* ordered Hf2.5Ti2.5Si3 [Amm2]: r2SCAN meta-GGA nearest neighbours (Ti–Si) 2.62 Å, nearest neighbours (Ti–Ti) 2.62 Å, nearest neighbours (Hf–Si) 2.66 Å
* Cu3Ca3Ge [C2/m]: r2SCAN meta-GGA states at the Fermi level per eV per atom of its element (Ca 3d) 0.39, states at the Fermi level per eV per atom of its element (Cu 3d) 0.087, states at the Fermi level per eV per atom of its element (Ge 4s) 0.023, states at the Fermi level per eV per atom of its element (Ge 4p) 0.69
* tetragonal AlInP2(100) [zincblende (110)] deposited on cubic Ge(110): HSE06 hybrid DFT (remark: not checked against measurements) valence offset (film less substrate) -1.28 eV, conduction offset (film less substrate) 0.19 eV
* (110)-oriented ZnAu2Sc surface [Fm-3m], 4.6 Å film: PET-MAD-S 1.6 (machine-learned potential) surface energy 1.11 J/m2
* MoU3Rb2O12 [C2/m]: r2SCAN+U mean spins with what they induce (Mo) 2 μB
* Zr2HfN4 [Cmcm]: HSE06 with spin-orbit coupling theoretical band gap 0.70 eV
* MoAl2Se4 [C2/m]: r2SCAN+rVV10 (remark: the magnetic order is undecided) largest atomic moment 0.43 μB, magnetisation 0.01 T, size of the spin polarisation at Fermi level 0.00 %, lead of parallel spins over the best other order 1 meV per magnetic atom
* Ga4BaO7 [Pmn21]: DFT (PBEsol) volume 14.2 Å³/atom
* (100)-oriented SnHgNa2Te4 surface [I-4]: r2SCAN+rVV10 surface energy 0.32 J/m2
* Pt3PdCo [C2/m]: r2SCAN meta-GGA plasma frequency 4.23 eV, rms Fermi velocity 3.18 ×10⁵ m/s, resistivity times mean free path 10.0 ×10⁻¹⁶ Ω m², lowest plasma frequency 2.68 eV, highest plasma frequency 6.06 eV, resistivity times mean free path along best axis 5.44 ×10⁻¹⁶ Ω m²
* film of cubic PtAl(100) on t-HfO2(001): r2SCAN+rVV10 with HSE06 band edges (remark: this method failed a lab check: a barrier's change between two metals on one substrate) electron barrier 1.60 eV, hole barrier 4.70 eV
* film of tetragonal TiAl(101) on orthorhombic AlTaO4(010): r2SCAN+rVV10 shortest distance across 2.06 Å, interface dipole 1.35 eV
* OsP4 (osmium tetraphosphide) [P21/c]: r2SCAN meta-GGA lattice thermal conductivity along a at 300 K by the Boltzmann equation in r2SCAN 26.21 W/(m K), lattice thermal conductivity along b at 300 K by the Boltzmann equation in r2SCAN 20.99 W/(m K), lattice thermal conductivity along c at 300 K by the Boltzmann equation in r2SCAN 26.50 W/(m K), free path beyond which half of the heat is carried at 300 K by the Boltzmann equation in r2SCAN 200.0 nm, mean lattice thermal conductivity with one isotope of each element at 300 K by the Boltzmann equation in r2SCAN 25.00 W/(m K), share of the heat-carrying phonons' scattering that is by four-phonon collisions at 300 K by the Boltzmann equation in r2SCAN 1.2 %
* Co [P4132]: r2SCAN meta-GGA rms displacement along one axis at 298 K (Co) 0.084 Å
* SrIn2I4 [C2/m]: HSE06 hybrid DFT theoretical band gap 2.78 eV
* Al7AuCa2 [P4mm]: r2SCAN meta-GGA states at Fermi level with spin-orbit coupling 0.24 per eV per atom
* UPb3Na2S6 [C2/m]: r2SCAN+rVV10 energy above hull 12 meV/atom, cohesive energy 4.17 eV/atom, density 6.17 g/cm³, formation energy with spin-orbit coupling -1.107 eV/atom
* AlGeTe [R-3m]: r2SCAN and r2SCAN+rVV10 electronic permittivity 8.97, ionic permittivity 1.20, refractive index 3.00, birefringence 0.505, reflectance below the gap 0.249, electronic polarisability 14.6 Å³ per formula unit
* AlIrRuHf [F-43m]: r2SCAN meta-GGA electrons per atom (filled shells, Al 3p) 2.2, band centre from the valence band top (filled shells, Al 3p) -4.15 eV
* GaLuB2O6 [R-3]: DFT (PBEsol) longitudinal speed of sound in a polycrystal 6.860 km/s, transverse speed of sound in a polycrystal 3.675 km/s, elastic Debye temperature 569.5 K
* Y6As2SbBi3 [C2/m]: r2SCAN meta-GGA density of states within about 0.4 eV of the Fermi level 0.126 states/eV per atom
* Ni13Co16 [I-43m]: r2SCAN meta-GGA mean Bader charge (Co) 0.08 e, mean Bader charge (Ni) -0.10 e
* Ca3LiSb2H [Pnma]: r2SCAN meta-GGA nearest neighbours (Li–H) 2.13 Å, nearest neighbours (Ca–H) 2.40 Å, nearest neighbours (Li–Sb) 2.71 Å
* (110)-oriented AlFeMn surface [P4/nmm], 7.9 Å film: PBEsol+DMFT largest lasting moment of a d shell in the paramagnet 1.720 μB, largest instantaneous moment of a d shell 2.298 μB
* Bi3Se4 [R-3m], dilute solid solution of aluminum: r2SCAN+rVV10 (remark: it replaces Bi) heat of solution at saturation 0.81 eV, change of volume -14.5 Å³ per solute atom
* Al4NP2Sb [P3m1]: mBEEF volume 19.6 Å³/atom
* Ir3RuZr2Si4 [P-4m2], iridium-193 Mössbauer spectra: r2SCAN meta-GGA mean isomer shift against Ir metal 1.06 mm/s
* WSe2 (tungsten diselenide) [P63mc]: r2SCAN+rVV10 distance to the next valence band 0.00 eV
* MoNb2Se4S2 [R3m]: HSE06 hybrid DFT theoretical least direct gap 0.34 eV
* I4/mmm In(101) on Cmcm Zr3AlN(001): r2SCAN+rVV10 work of separation 2.28 J/m², shortest distance across 2.84 Å, contact potential 0.0183 eV
* RuFeBaAs2 [I-4m2]: r2SCAN with spin–orbit coupling magnetic anisotropy constant 0.33 MJ/m³, magnetic anisotropy energy 0.22 meV per magnetic atom
* GaIrCoNb [F-43m]: r2SCAN meta-GGA energy above hull 0.0 meV/atom, cohesive energy 5.78 eV/atom, density 11.93 g/cm³, formation energy with spin-orbit coupling -0.499 eV/atom